Calculated properties

compound, symmetry, case, method, remark, result
trigonal YCuS2, No. 156, -, PBEsol, -, "PBEsol-BTE average phonon linewidth normalized by frequency at 300 K 2.3 %; PBEsol lattice thermal conductivity along the least conductive direction at 300 K 4.62 W/m·K; ratio of highest to lowest directional phonon thermal conductivity at 300 K calculated with PBEsol 1.2; maximum directional κ_lat at T = 300 K from the phonon BTE with PBEsol force constants 5.49 W/m·K; MFP above which phonons contribute half of κL at 300 K from the Boltzmann transport equation with PBEsol 62.6 nm; average κL at 300 K without isotope scattering (PBEsol, phonon BTE) 5.22 W/m·K"
cubic K2NaMoF6, No. 225, -, r2SCAN, -, shear modulus μ 24.5 GPa; Young's modulus 63 GPa
tetragonal KMgP, No. 129, H interstitial, "the study of a defect (r²SCAN+rVV10, against HSE06's band edges)", -, defect formation energy at mid-gap under the most favorable growth conditions 1.58 eV
rock salt scandium monoantimonide, -, -, r²SCAN+rVV10, -, magnetization M 0.00 μB per atom
rhombohedral MgZr2CF4, No. 166, -, r²SCAN+rVV10, -, density 5.06 g cm⁻³; formation energy with respect to competing phases 64 meV per atom; cohesive energy of the solid 6.08 eV per atom; D(EF) 0.16 per eV per atom
"GaSb with 20% GaAs, doped with 10^19 cm⁻³ Zn, grown at 450 °C with anion share 0.3", -, -, VASP (PBEsol with hybrid band edges), -, log10 of the free hole concentration p in cm⁻³ 19.00; base-10 logarithm of the compensating charge per cubic centimeter 13.59; supersaturation of the dopant -0.231 eV
trigonal CaSn2Cl6, No. 162, -, r2SCAN, -, magnetization M 0.00 μB per atom
trigonal ReBe2B, No. 164, -, PBEsol, -, formation energy from the elements 0.19 eV per atom
trigonal Hf2TaC3, No. 164, -, PET-OMAD-S (machine-learned potential), without LO-TO splitting, highest optical phonon frequency at Γ 657 cm^-1
BaU4O12, Im-3m, -, r2SCAN, -, calculated direct band gap 0.54 eV
hexagonal InAlS3, No. 186, P incorporated on the S sublattice, r²SCAN+rVV10, -, room-temperature spectral width of the acceptor emission 0.42 eV; Huang–Rhys parameter S of the defect center 15.4
cubic Sr2CoNbO6, No. 225, -, r²SCAN+U, -, formation energy from the elements -2.80 eV per atom